Computed values

r2SCAN+rVV10 gives BaDyCuTe3(130) surface in Cmcm, orthorhombic (outermost layer Cu, subsurface Ba) a change in distance of the outermost Cu atoms from the slab midplane on relaxation of -0.64 Å.
r2SCAN+U predicts that the (10-14) surface of GaCr(BO3)2 in R-3 (ending in 2 O over GaCrB2O2) has a change in distance of the outermost O atoms from the slab midplane on relaxation of -0.03 Å.
r2SCAN gives ThAl3(10-11) surface in P63/mmc, hexagonal (outermost layer 2 Al, subsurface Th) a change in distance of the outermost Al atoms from the slab midplane on relaxation of -0.13 Å.
r2SCAN predicts that Sr2YRuO6(10-1) surface in P21/c, monoclinic (outermost layer O, subsurface O and O) has a change in distance of the outermost O atoms from the slab midplane on relaxation of -0.34 Å.